r2SCAN meta-GGA run on hexagonal CScSnZr (space group P6_3mc) finished: ω_p = 3.64 eV, v_F,rms = 6.17 ×10⁵ m/s, resistivity–mean free path product (ρλ) = 23.4 ×10⁻¹⁶ Ω m², lowest Drude plasma frequency = 0.99 eV, maximum plasma energy ħω_p = 4.40 eV, ρλ along the most favorable axis = 16.0 ×10⁻¹⁶ Ω m²
r2SCAN+rVV10 run on rhombohedral Br8CaNa3Rb3 (space group R-3m) finished: ⟨V_Bader⟩(Rb) = 28.6 Å³, ⟨V_Bader⟩(Na) = 9.9 Å³, ⟨V_Bader⟩(Ca) = 13.8 Å³, ⟨V_Bader⟩(Br) = 43.9 Å³
r2SCAN meta-GGA run on tetragonal Ca3Ga4La (space group P4/mmm) finished: CIELAB lightness L* = 82, CIELAB a* = 1, CIE 1976 b* coordinate = -1, C* = 2
r2SCAN meta-GGA run on B2 ScMg (space group Pm-3m) finished: site-averaged Sc spin moment (incl. induced contributions) = 0.33 μ_B
HSE06+BSE run on monoclinic KO5PZr (space group C2/c) finished: binding energy of the lowest zero-momentum exciton = 1.484 eV, lowest bright exciton energy = 4.543 eV, RI at 589 nm (incl. excitons) = 1.848
r2SCAN+rVV10 run on orthorhombic AuKNpTe3 (space group Cmcm) finished: splitting between the top valence band and the next same-spin band = 0.06 eV
r2SCAN with spin–orbit coupling run on tetragonal AgAlSe2 (space group P-4m2) finished: a-axis electrical conductivity per relaxation time σ/τ of the undoped material at 900 K = 0.0029 ×10¹⁸ per Ω m s, undoped conductivity σ along lattice vector c divided by scattering time τ at 900 K = 0.0021 ×10¹⁸ per Ω m s
r2SCAN meta-GGA run on Pd4In3Sn (space group Im-3m), 119Sn Mössbauer spectrum finished: isomeric shift of Sn referred to CaSnO3 or SnO2 = 1.68 mm/s, tin quadrupole splitting Δ = 0.00 mm/s